Calculated properties

compound	space group	method	result
Sn₂Nb	P6₂22	r²SCAN	volume of the unit cell (9 atoms) 186.7 Å³; volume per atom 20.74 Å³
PdSe2	Pa-3	PBE	volume of the unit cell (Z = 4) 246.2 Å³
Cr₂MoGe₆	C222	PBE	volume of the unit cell (Z = 2) 261.8 Å³
delta-aluminum oxyhydroxide	Pmn2₁	r²SCAN	volume of the unit cell 56.24 Å³; number of atoms in the cell 8
matlockite (PbClF)	P4/nmm	HSE06+D3	volume of the unit cell 119.2 Å³; number of atoms in the cell 6
NbWS₂Se₂	Cm	r2SCAN+rVV10	volume of the unit cell 240.2 Å³; number of atoms in the cell 12; volume per atom 20.02 Å³
ScZn2	P6/mmm	PBEsol	volume of the unit cell (3 atoms) 50.03 Å³
Tl₃AuNa₄	P4̄m2	PBE	volume of the unit cell (Z = 1) 208.1 Å³; volume per atom 26.02 Å³
rock-salt YSb	Fm-3m	PBEsol	volume of the unit cell 229.0 Å³; number of formula units Z 4
w-boron nitride	P6₃mc	r2SCAN+D3(BJ)	volume of the unit cell (4 atoms) 23.40 Å³
CdAg₅Ge₂	Pmm2	PBEsol	volume of the unit cell 138.3 Å³; number of formula units Z 1
PbLu₃C	Pm3̄m	PBEsol	volume of the unit cell 105.0 Å³; number of formula units Z 1; volume per atom 21.01 Å³
KCuIn2S4	I-42m	PBEsol	volume of the unit cell 401.0 Å³; number of formula units Z 2; volume per atom 25.06 Å³
SnGePb6	P-42m	PBE	volume of the unit cell (8 atoms) 322.7 Å³; volume per atom 40.33 Å³
Ni₃Co₃FeMn	R3̄m	PBEsol	volume of the unit cell (hexagonal axes, Z = 3) 254.4 Å³
AgTi	P4/mmm	r2SCAN+D3(BJ)-ATM	volume of the unit cell (2 atoms) 33.18 Å³
SnAl₂In	Fm3̄m	WC	volume of the unit cell (16 atoms) 348.7 Å³
CoPtFeMn	P4mm	TPSS	volume of the unit cell 51.66 Å³; number of atoms in the cell 4; volume per atom 12.91 Å³
HgPbS₂	P3m1	HSE06	volume of the unit cell 365.4 Å³; number of atoms in the cell 12
Rh₄Sc	I4/m	r²SCAN	volume of the unit cell (Z = 2) 146.9 Å³
AlZnRb₂As₂Br	Cmme	r²SCAN	volume of the unit cell 777.3 Å³; number of atoms in the cell 28; volume per atom 27.76 Å³
Mg₅Cd₅S₂Se₈	Cm	PBE	volume of the unit cell 1101 Å³; number of formula units Z 2; volume per atom 27.52 Å³
CoPdFeNi	P31m	PET-OMat-S (machine-learned potential)	volume of the unit cell (Z = 3) 146.4 Å³
Rh₃WMg₂	P4/mmm	r²SCAN	volume of the unit cell (Z = 1) 87.86 Å³; volume per atom 14.64 Å³
Al₆Ni	I4/mmm	MEAM (force field)	volume of the unit cell (Z = 2) 213.4 Å³
Ta₂GeC	R3m	r2SCAN+rVV10	volume of the unit cell (hexagonal axes, Z = 3) 167.9 Å³
NaLa2TaO6	P21/c	PBEsol	volume of the unit cell 274.5 Å³; number of atoms in the cell 20
CdSnS2	P63mc	HSE06	volume of the unit cell (Z = 2) 213.7 Å³; volume per atom 26.71 Å³
MnP-type tungsten phosphide	Pnma	HSE06	volume of the unit cell (Z = 4) 114.6 Å³
VFeSrO₅	C2/c	r2SCAN+U	volume of the unit cell 418.6 Å³; number of formula units Z 4
Al₂SbP	I4̄2d	HSEsol	volume of the unit cell 385.3 Å³; number of atoms in the cell 16
NiPtCoAl	Pmm2	PET-OMat-S (machine-learned potential)	volume of the unit cell 50.89 Å³; number of atoms in the cell 4